Computed values

r2SCAN+rVV10 run on Na2SnSe3 (Cc) finished: formation enthalpy = -0.90 eV/atom
r2SCAN run on GdRh2Al3 (P6/mmm) finished: formation enthalpy = -0.91 eV/atom
r2SCANh run on Na4FeO4 (C2/c) finished: formation enthalpy = -1.58 eV/atom
r2SCAN+rVV10 run on CsAu3Cd4 (P4/mmm) finished: formation enthalpy = -0.18 eV/atom
r2SCAN+rVV10 run on CoSc(BO3)2 (R32) finished: formation enthalpy = -2.62 eV/atom
r2SCAN+U run on La2ThI2Br5 (I4/mmm) finished: formation enthalpy = -1.80 eV/atom
HSE06 run on O'3-NaNiO2 (C2/m) finished: formation enthalpy = -1.35 eV/atom
PBEsol run on PdCu4Al2 (I4/mmm) finished: formation enthalpy = -0.33 eV/atom
r2SCAN run on ScHfW6N2 (P4mm) finished: formation enthalpy = -0.70 eV/atom
PBE run on Hg2GeSe4 (I-42m) finished: formation enthalpy = -0.17 eV/atom
PBE run on CaTa2O6 (P42/mnm) (remark: doubtful: it includes the strain energy of another functional's geometry) finished: formation enthalpy = -3.03 eV/atom
r2SCAN run on Li2AgTaO4 (P2/c) finished: formation enthalpy = -2.20 eV/atom
r2SCAN+rVV10 run on Ge11Si3 (R3) finished: formation enthalpy = 0.01 eV/atom
PBEsol+SOC run on Nb2WCN2 (P-6m2) (remark: doubtful: it includes the strain energy of another functional's geometry) finished: formation enthalpy = -0.76 eV/atom
r2SCAN run on Cu5BSe4 (I-42m) finished: formation enthalpy = -0.03 eV/atom
r2SCAN run on AuZnAs (F-43m) finished: formation enthalpy = 0.08 eV/atom
r2SCAN+D4 run on Li4TeCl2 (Fddd) finished: formation enthalpy = -1.64 eV/atom
r2SCAN run on ScVC2 (R-3m) finished: formation enthalpy = -0.57 eV/atom
r2SCAN+U run on CrSbO4 (Cmmm) finished: formation enthalpy = -1.99 eV/atom
MACE-MPA-0 (machine-learned potential) run on full-Heusler HfNi2Sn finished: formation enthalpy = -0.50 eV/atom
r2SCAN+rVV10 run on AlSiS3 (C2/m) finished: formation enthalpy = -0.93 eV/atom
PET-MAD-S 1.6 (machine-learned potential) run on W2BSi (P-6m2) finished: formation enthalpy = -0.10 eV/atom
r2SCAN+rVV10 run on ordered K0.2Na0.8Cl (C2/m) finished: formation enthalpy = -2.16 eV/atom
r2SCAN+U run on Ba2YMoO6 (Immm) finished: formation enthalpy = -3.09 eV/atom